[PBEsol] TaVIr6Al4 [I4/mmm]: unit cell volume (Z = 2) = 330.5 Å³
[LDA] Y2NiCu [Amm2]: cell volume V (8 atoms) = 153.9 Å³, volume per atom = 19.24 Å³